Calculated properties

Compound; Space group; Method; Result
ordered CdSe₀.₅Te₀.₅; Pmmn; rev-vdW-DF2; cell volume (8 atoms) 206.1 Å³
SrIr2In2; Fmmm; DFT (PBEsol); "cell volume 439.6 Å³; number of atoms in the cell 20"
Zr₂Ti₂N₃; C2/m; DFT (PBEsol); "cell volume 167.1 Å³; number of formula units Z 2"
Co₄AsP₃S₄; Cm; PET-MAD-S 1.6 (machine-learned potential); "cell volume (Z = 2) 332.0 Å³; volume per atom 13.83 Å³"
PbAuLu; F4̄3m; r2SCAN meta-GGA; "cell volume 301.9 Å³; number of atoms in the cell 12"
Mn₃Sm₄Sb₈; I4̄2m; DFT (PBE); "cell volume 778.8 Å³; number of formula units Z 2; volume per atom 25.96 Å³"
MoTe2; P-6m2; r²SCAN+rVV10; cell volume (Z = 3) 240.0 Å³
UNi2; P6/mmm; r2SCAN meta-GGA; "cell volume (3 atoms) 44.04 Å³; volume per atom 14.68 Å³"
SnSeTe; R3m; DFT-LDA; "cell volume (hexagonal axes) 236.0 Å³; number of formula units Z 3"
Sm₄O₄BrCl₃; P4mm; DFT (PBE); "cell volume (12 atoms) 226.3 Å³; volume per atom 18.86 Å³"
Ge₂Si₅; R3m; GFN1-xTB (tight binding); "cell volume (hexagonal axes) 948.2 Å³; number of formula units Z 6"
InAgLi₂; F4̄3m; DFT (PBE); cell volume (16 atoms) 287.5 Å³